1. alpha-PbO2-type GeO2 (Pbcn, #60): SCAN (remark: doubtful: it includes the strain energy of another functional's geometry) formation energy from the elements -1.82 eV per atom; vs experiment: GeO2 (phase not stated): formation enthalpy = -538 kJ/mol, or -1.86 eV/atom (298 K)
2. Ag1 Mg6 Sn1 (P4/mmm, #123): r2SCAN volume 21.1 Å³ per atom
3. CuxAg1−xGaTe2 (x = 0.75) (I-42d, #122), random substitutional alloy: r²SCAN+rVV10 formation energy from the elements -0.31 eV per atom
4. Ag12 Fe1 In3 (P4/mmm, #123): PBEsol formation energy from the elements 0.05 eV per atom
5. Ba1 Co2 Cs2 O6 (C2/m, #12): r²SCAN+U spacing between the uppermost valence band and the next one of like spin 0.89 eV
6. Mg1 O12 Ru3 Sr4 (Im-3m, #229): r2SCAN EFG tensor eigenvalue V_zz for Sr -1.94 ×10²¹ V/m², electric field gradient asymmetry η at the strontium nucleus 0.53, modulus of the strontium nuclear quadrupole coupling e²Qq/h 14.3 MHz, position of the highest-frequency peak in the strontium NQR spectrum 2.33 MHz, EFG tensor eigenvalue V_zz for Mg -0.41 ×10²¹ V/m², electric field gradient asymmetry η at the magnesium nucleus 0.00
7. CoV (Pm-3m): r2SCAN magnetic moment 0.99 μB/atom
8. O3 Sn1 Sr1 (R-3c, #167), conduction-band electrons: HSE06 with spin–orbit coupling Seebeck coefficient (1e+18 cm⁻³ doping, 300 K) -349 uV/K, Seebeck coefficient (1e+19 cm⁻³ doping, 300 K) -164 uV/K, Seebeck coefficient (1e+20 cm⁻³ doping, 300 K) -46 uV/K